Calculations on BiOAt [#129] with r2SCAN+rVV10 yield a unit cell volume of 154.3 Å³, a number of formula units Z of 2 and a volume per atom of 25.72 Å³.
With N12-SX, we obtain for zinc tantalate [#136] a conventional cell volume of 209.1 Å³, a number of formula units Z of 2 and a volume per atom of 11.62 Å³.
Calculations on Sb₄SeTe₅ [#10] with r2SCAN+D3(BJ) yield a conventional cell volume of 318.5 Å³ and a number of formula units Z of 1.
Calculations on wurtzite-derived zinc silicon nitride with r2SCAN meta-GGA yield a unit cell volume of 164.5 Å³ and a number of formula units Z of 4.